Computed values

MgSc2Ru (P4/mmm) by HSE12s → volume of the conventional unit cell (Z = 1) 80.85 Å³
Pb2SeBr2 (R-3m) by r²SCAN+rVV10 → cell volume (hexagonal axes) 488.2 Å³, number of atoms in the cell 15
Bi8Fe5Cr3O24 (P1) by r²SCAN+U → unit cell volume (Z = 1) 492.8 Å³, volume per atom 12.32 Å³
eta-AuSn4 (Ccce) by AM05 → volume of the conventional unit cell (Z = 4) 506.3 Å³
Hf2TiW3C2 (P3m1) by mBEEF → conventional cell volume (Z = 1) 116.2 Å³
RhGa2Al6 (P-62m) by HSE03+SOC → volume of the unit cell 147.8 Å³, number of formula units Z 1
Cu3In3SiSe8 (P-4) by PET-OMAD-S (machine-learned potential) → unit-cell volume 361.8 Å³, number of formula units Z 1
α-lithium gallium oxide by MACE-MPA-0+D3(BJ) (machine-learned potential) → volume of the unit cell (hexagonal axes) 105.5 Å³, number of formula units Z 3
Tl2Sr(TeO3)2 (C2/m) by r²SCAN+rVV10 → unit cell volume 436.7 Å³, number of formula units Z 2, volume per atom 19.85 Å³
Al3InAsSb3 (Cm) by r²SCAN → unit cell volume (16 atoms) 464.2 Å³
SnC3O8 (C2/m) by DFT-LDA → conventional cell volume (Z = 2) 207.6 Å³
In3Al2As2Sb3 (Imm2) by PET-MAD-S 1.6 (machine-learned potential) → unit-cell volume 596.7 Å³, number of atoms in the cell 20